Computed values

crystal, symmetry, case, method, remark, result
HgCd2SeS2, Cmc21, Hg vacancy, r²SCAN+rVV10 with HSE06 band edges, further charges may be stable, zero-phonon line energy E_ZPL for capture of an electron by the defect with charge -1 0.63 eV; E_rel (e⁻ capture at q = -1) 0.56 eV; mean phonon energy Eph for capture of an electron by the -1 charge state 15 meV; lower-bound Huang-Rhys factor for capture of an electron by the defect with charge -1 38.0; classical nonradiative multiphonon (NMP) barrier for electron capture in charge state -1 0.00 eV
CuPt-ordered Ga2AsP, -, Va(P), r²SCAN with HSE06 band edges, further charges may be stable, zero-phonon line energy E_ZPL for capture of a hole by the defect with charge -3 1.01 eV; Franck-Condon shift dFC for capture of a hole by a center of charge -3 0.06 eV; peak emission energy Eem for hole capture at charge -3 (if radiative) 0.95 eV; emission FWHM at 300 K for hole capture in charge state -3 0.13 eV
Zn3SeS2, Cc, "Ni on Zn's site, site 4a at 0.02 0.41 0.01", r²SCAN with HSE06 band edges, -, zero-phonon line energy E_ZPL for capture of a hole by the defect with charge -1 2.11 eV; Franck-Condon shift dFC for capture of a hole by a center of charge -1 0.23 eV; average phonon energy for hole capture in charge state -1 25 meV; lower limit on the Huang–Rhys factor for hole capture by a center of charge -1 9.4; classical NMP hole-capture barrier (initial charge state -1) 3.81 eV; peak emission energy Eem for hole capture at charge -1 (if radiative) 1.88 eV
Ca3Si8P14, P21/c, "O on P's site, site 4e at 0.41 0.1 0.29", r²SCAN with HSE06 band edges, -, zero-phonon line energy E_ZPL for capture of an electron by the defect with charge +1 0.92 eV; classical nonradiative multiphonon (NMP) barrier for electron capture in charge state +1 0.01 eV
Cu3GaAl2Se6, "C2, No. 5", "Fe(Cu), site 2a at 0 0 0", r²SCAN with HSE06 band edges, -, zero-phonon line energy E_ZPL for capture of a hole by the defect with charge 0 1.05 eV; Franck-Condon shift dFC for capture of a hole by a center of charge 0 0.16 eV; average phonon energy for hole capture in charge state 0 22 meV; lower limit on the Huang–Rhys factor for hole capture by a center of charge 0 7.3; classical NMP hole-capture barrier (initial charge state 0) 1.20 eV; peak emission energy Eem for hole capture at charge 0 (if radiative) 0.89 eV
wolframite-type indium vanadate, -, In(V), r²SCAN with HSE06 band edges, further charges may be stable, zero-phonon line energy E_ZPL for capture of an electron by the defect with charge -1 2.07 eV; E_rel (e⁻ capture at q = -1) 0.67 eV; mean phonon energy Eph for capture of an electron by the -1 charge state 51 meV; lower-bound Huang-Rhys factor for capture of an electron by the defect with charge -1 13.2; classical nonradiative multiphonon (NMP) barrier for electron capture in charge state -1 0.72 eV; PL peak position for radiative electron capture by the -1 charge state 1.40 eV
HfTiO4, P-1, "N on O's site, site 2i at 0.22 0.08 0.88", DFT-HSE06, further charges may be stable, zero-phonon line energy E_ZPL for capture of an electron by the defect with charge 0 2.78 eV; E_rel (e⁻ capture at q = 0) 1.27 eV; mean phonon energy Eph for capture of an electron by the 0 charge state 61 meV; lower-bound Huang-Rhys factor for capture of an electron by the defect with charge 0 20.8; classical nonradiative multiphonon (NMP) barrier for electron capture in charge state 0 0.45 eV; PL peak position for radiative electron capture by the 0 charge state 1.51 eV
hexagonal lanthanum oxide, "P-3m1, No. 164", Cr(La), DFT-HSE06, -, zero-phonon line energy E_ZPL for capture of a hole by the defect with charge 0 2.82 eV; Franck-Condon shift dFC for capture of a hole by a center of charge 0 1.59 eV; average phonon energy for hole capture in charge state 0 66 meV; lower limit on the Huang–Rhys factor for hole capture by a center of charge 0 24.3; classical NMP hole-capture barrier (initial charge state 0) 0.24 eV; peak emission energy Eem for hole capture at charge 0 (if radiative) 1.23 eV
BaPtCl6, C2/c, interstitial Cl, r²SCAN+rVV10 with HSE06 band edges, -, zero-phonon line energy E_ZPL for capture of a hole by the defect with charge -1 2.14 eV; Franck-Condon shift dFC for capture of a hole by a center of charge -1 0.85 eV; average phonon energy for hole capture in charge state -1 15 meV; lower limit on the Huang–Rhys factor for hole capture by a center of charge -1 57.0; classical NMP hole-capture barrier (initial charge state -1) 0.50 eV; peak emission energy Eem for hole capture at charge -1 (if radiative) 1.30 eV
YSc3O6, Ia-3, interstitial Sc, DD-RSH-CAM, -, zero-phonon line energy E_ZPL for capture of a hole by the defect with charge +2 5.43 eV; Franck-Condon shift dFC for capture of a hole by a center of charge +2 0.85 eV; average phonon energy for hole capture in charge state +2 73 meV; lower limit on the Huang–Rhys factor for hole capture by a center of charge +2 11.7; classical NMP hole-capture barrier (initial charge state +2) 6.20 eV; peak emission energy Eem for hole capture at charge +2 (if radiative) 4.58 eV
Hg2P2O7·2H2O, "P-1, No. 2", "C(O), site 2i at 0.16 0.76 0.02", r²SCAN with HSE06 band edges, -, zero-phonon line energy E_ZPL for capture of an electron by the defect with charge +1 2.02 eV; E_rel (e⁻ capture at q = +1) 1.63 eV; mean phonon energy Eph for capture of an electron by the +1 charge state 56 meV; classical nonradiative multiphonon (NMP) barrier for electron capture in charge state +1 0.02 eV
Ba2BiInSe5, Cmc21, "Se vacancy, site 4a at 0 0.5 0.91", r²SCAN+rVV10 with HSE06 band edges, further charges may be stable, zero-phonon line energy E_ZPL for capture of a hole by the defect with charge +1 1.09 eV; classical NMP hole-capture barrier (initial charge state +1) 0.00 eV
beta-Si3N4, P63/m, interstitial P, r²SCAN with HSE06 band edges, -, zero-phonon line energy E_ZPL for capture of a hole by the defect with charge -1 3.21 eV; Franck-Condon shift dFC for capture of a hole by a center of charge -1 0.92 eV; average phonon energy for hole capture in charge state -1 68 meV; lower limit on the Huang–Rhys factor for hole capture by a center of charge -1 13.4; classical NMP hole-capture barrier (initial charge state -1) 1.43 eV; peak emission energy Eem for hole capture at charge -1 (if radiative) 2.29 eV
CaAlSiO4F, "C2/c, No. 15", Va(Si), r²SCAN with HSE06 band edges, -, zero-phonon line energy E_ZPL for capture of an electron by the defect with charge -2 3.70 eV; E_rel (e⁻ capture at q = -2) 4.30 eV; mean phonon energy Eph for capture of an electron by the -2 charge state 83 meV; lower-bound Huang-Rhys factor for capture of an electron by the defect with charge -2 52.0; classical nonradiative multiphonon (NMP) barrier for electron capture in charge state -2 0.02 eV
Rb4Mg3H10, "Cmce, No. 64", Cu(i), r²SCAN with HSE06 band edges, further charges may be stable, zero-phonon line energy E_ZPL for capture of a hole by the defect with charge 0 3.46 eV; Franck-Condon shift dFC for capture of a hole by a center of charge 0 1.77 eV; peak emission energy Eem for hole capture at charge 0 (if radiative) 1.69 eV; emission FWHM at 300 K for hole capture in charge state 0 0.86 eV
Ba3Nb2O2(PO4)4, P-1, interstitial H, r²SCAN with HSE06 band edges, -, zero-phonon line energy E_ZPL for capture of a hole by the defect with charge 0 3.60 eV; Franck-Condon shift dFC for capture of a hole by a center of charge 0 1.00 eV; average phonon energy for hole capture in charge state 0 99 meV; lower limit on the Huang–Rhys factor for hole capture by a center of charge 0 10.1; classical NMP hole-capture barrier (initial charge state 0) 1.68 eV; peak emission energy Eem for hole capture at charge 0 (if radiative) 2.60 eV